Computed values

- hexagonal NbPtSn [P6<sub>3</sub>mc]: r²SCAN total magnetic moment 0.00 μB per formula unit
- tetragonal Li<sub>4</sub>RuH<sub>6</sub> [P4/mnc]: r2SCAN+rVV10 total magnetic moment 0.00 μB per formula unit
- triclinic Ca<sub>2</sub>Fe<sub>3</sub>O<sub>7</sub> [P-1]: r²SCAN total magnetic moment 0.00 μB per formula unit
- Ni<sub>2</sub>SiO<sub>4</sub> spinel: r2SCAN+D4 (remark: in its own antiferromagnetic order) total magnetic moment 0.00 μB per formula unit
- cubic SrPb<sub>3</sub>S<sub>4</sub> [Pm-3m]: HSE total magnetic moment 0.00 μB per formula unit
- monoclinic KSr<sub>2</sub>NpBr<sub>8</sub> [P2/m]: r2SCAN+rVV10 total magnetic moment 4.00 μB per formula unit
- MoCo [Pm-3m]: GGA-PBE (remark: another spin order may be lower) total magnetic moment 2.07 μB per formula unit
- monoclinic B<sub>14</sub>Se<sub>5</sub> [P2<sub>1</sub>/m]: r2SCAN+rVV10 total magnetic moment 0.00 μB per formula unit